1. Ca6Zn5Ga (space group Cmmm): DFT-r2SCAN E_form -0.28 eV/atom
2. Ca2O6PuTl2 (space group C2/m): DFT-r2SCAN E_form -2.37 eV/atom
3. Hf2Ni12Si7 (space group P-3): DFT (LDA) (remark: doubtful: it includes the strain energy of another functional's geometry) E_form -0.71 eV/atom
4. Y3Rh7Si4 (space group C2/m): DFT-r2SCAN E_form -1.07 eV/atom
5. AgGeHf (space group P-6m2): SevenNet-0 (machine-learned potential) (remark: doubtful: it relaxed to a cell whose proportions differ from the given one's by over 8%) E_form -0.29 eV/atom
6. Sb3SeY4 (space group Cmmm): r2SCAN+rVV10 E_form -1.58 eV/atom
7. BaCuO5Ru (space group C2/c): r2SCAN+U E_form -1.51 eV/atom
8. Sc2SnO5 (space group P-1): r2SCAN+rVV10 E_form -3.14 eV/atom
9. PtS (space group P42/mmc): DFT-r2SCAN E_form -0.55 eV/atom; vs observed: formation enthalpy = -83.1 kJ/mol, or -0.431 eV/atom (cooperite (B17), 298 K)
10. Br2Ge3I4 (space group C2/m): r2SCAN+rVV10 E_form -0.38 eV/atom
11. Hf3Ni4Zn2 (space group C2/m): vdW-DF2 (remark: doubtful: it includes the strain energy of another functional's geometry) E_form -0.37 eV/atom
12. AuCsSe2Te (space group C2/c): r2SCAN+D3(BJ)-ATM E_form -0.57 eV/atom